DFT results

## Ta3W(PO4)6 (space group R3, No. 146)
r2SCAN+U results
Curie temperature: 0.42 K
mean field temperature: 0.56 K
Curie Weiss temperature: 0.56 K
magnon bandwidth: 0.14 meV